Within r²SCAN+rVV10 with HSE06 band edges, a V$_{\mathrm{Sb}}$ center in CdSiSb$_2$ (No. 122) (growth conditions giving the lowest defect formation energy) (remark: further charges may be stable) is found to have a defect formation energy at the valence band maximum (q = 0) of 1.88 eV, a defect formation energy at the valence band maximum (q = -1) of 1.90 eV, a defect formation energy at the valence band maximum (q = -2) of 2.72 eV and a defect formation energy at the valence band maximum (q = -3) of 3.84 eV. Sn on Sb's site in Rb2Sb2Se3S (P1) (site 1a at 0.73 0.26 0.47, in the growth that favours it most) was studied in r²SCAN+rVV10 with HSE06 band edges, where its defect formation energy at the valence band maximum (q = +1) equals -0.24 eV, its defect formation energy at the valence band maximum (q = 0) equals 0.39 eV and its defect formation energy at the valence band maximum (q = -1) equals 1.43 eV. Within r²SCAN+rVV10 with HSE06 band edges, a La$_{\mathrm{Ca}}$ center in C$_{12}$H$_{16}$CaK$_2$N$_{12}$O$_{16}$ (No. 12) (at the chemical potentials of the host's decomposition phases) (remark: further charges may be stable) is found to have a defect formation energy at the valence band maximum (q = +1) of -2.31 eV and a defect formation energy at the valence band maximum (q = 0) of 2.31 eV. Within r²SCAN with HSE06 band edges, C on O's site in In2O3 (Pbcn) (site 8d at 0.15 0.39 0.4, in the growth that favours it most) (remark: further charges may be stable) is found to have a defect formation energy at the valence band maximum (q = +4) of -5.17 eV, a defect formation energy at the valence band maximum (q = +3) of -2.92 eV and a defect formation energy at the valence band maximum (q = 0) of 4.32 eV. Within r²SCAN with HSE06 band edges, a V$_{\mathrm{O}}$ center in tungstia (No. 14) (Wyckoff 4e, fractional coordinates (0.25, 0.18, 0.49), defect formation energy minimized over allowed chemical potentials) (remark: further charges may be stable) is found to have a defect formation energy at the valence band maximum (q = +2) of -3.87 eV. A Ca$_{\mathrm{Sr}}$ center in SrCa$_2$Se$_3$ (strontium calcium selenide) (No. 164) (growth conditions giving the lowest defect formation energy) was studied in r²SCAN+rVV10 with HSE06 band edges, where its defect formation energy at the valence band maximum (q = 0) equals 0.01 eV. Within r²SCAN with HSE06 band edges, a N$_{\mathrm{Se}}$ center in enargite-type copper selenophosphate (Wyckoff position 2a at (0, 0.15, 0.62), chemical potentials most favourable to the defect) is found to have a defect formation energy at the valence band maximum (q = 0) of 2.09 eV and a defect formation energy at the valence band maximum (q = -1) of 2.12 eV. Within r²SCAN with HSE06 band edges, a Sn$_{\mathrm{Te}}$ center in SrSnTeO$_6$ (No. 149) (growth conditions giving the lowest defect formation energy) (remark: further charges may be stable) is found to have a defect formation energy at the valence band maximum (q = -1) of 5.57 eV and a defect formation energy at the valence band maximum (q = -2) of 8.23 eV. Within r²SCAN with HSE06 band edges, a H$_{\mathrm{i}}$ center in cobalt diphosphide (No. 14) (growth conditions giving the lowest defect formation energy) is found to have a defect formation energy at the valence band maximum (q = +1) of 1.08 eV and a defect formation energy at the valence band maximum (q = 0) of 1.83 eV. A V$_{\mathrm{Ba}}$ center in barium disulfide (No. 15) (growth conditions giving the lowest defect formation energy) was studied in r²SCAN+rVV10 with HSE06 band edges (remark: further charges may be stable), where its defect formation energy at the valence band maximum (q = +2) equals 1.92 eV, its defect formation energy at the valence band maximum (q = +1) equals 1.95 eV, its defect formation energy at the valence band maximum (q = 0) equals 2.46 eV, its defect formation energy at the valence band maximum (q = -1) equals 3.35 eV and its defect formation energy at the valence band maximum (q = -2) equals 4.52 eV. Within r²SCAN+rVV10 with HSE06 band edges, an Al$_{\mathrm{Te}}$ center in chalcopyrite silver aluminum ditelluride (growth conditions giving the lowest defect formation energy) is found to have a defect formation energy at the valence band maximum (q = -3) of 9.01 eV. A P$_{\mathrm{Ge}}$ center in Ge$_7$Si$_9$ (No. 6) (1b site (0.38, 0.5, 1.0), under growth conditions most favorable to the defect) was studied in r²SCAN with HSE06 band edges (remark: further charges may be stable), where its defect formation energy at the valence band maximum (q = +1) equals 0.03 eV and its defect formation energy at the valence band maximum (q = 0) equals 0.99 eV. An As$_{\mathrm{S}}$ center in yttrium thiophosphate (No. 142) (32g site at (0.09, 0.11, 0.0), under growth conditions most favorable to the defect) was studied in r²SCAN with HSE06 band edges (remark: further charges may be stable), where its defect formation energy at the valence band maximum (q = +3) equals -0.40 eV, its defect formation energy at the valence band maximum (q = +2) equals -0.04 eV, its defect formation energy at the valence band maximum (q = +1) equals 0.18 eV, its defect formation energy at the valence band maximum (q = 0) equals 2.02 eV and its defect formation energy at the valence band maximum (q = -1) equals 3.50 eV. Within r²SCAN with HSE06 band edges, an In$_{\mathrm{Sn}}$ center in half-Heusler TaCoSn (growth conditions giving the lowest defect formation energy) (remark: further charges may be stable) is found to have a defect formation energy at the valence band maximum (q = -1) of 1.51 eV. Within r²SCAN+rVV10 with HSE06 band edges, a F$_{\mathrm{S}}$ center in Rb$_3$Pr$_3$P$_4$S$_{16}$ (No. 2) (2i, frac. coords. 0.27 0.08 0.7, growth conditions minimizing the defect's E$_{form}$) is found to have a defect formation energy at the valence band maximum (q = +1) of -0.21 eV, a defect formation energy at the valence band maximum (q = 0) of 1.71 eV and a defect formation energy at the valence band maximum (q = -1) of 3.08 eV. Within r²SCAN with HSE06 band edges, a B$_{\mathrm{Ga}}$ center in Ru-Ga compound RuGa$_3$ (No. 136) (4c site (0, 0.5, 0), most favorable growth conditions for this defect) is found to have a defect formation energy at the valence band maximum (q = 0) of 1.49 eV.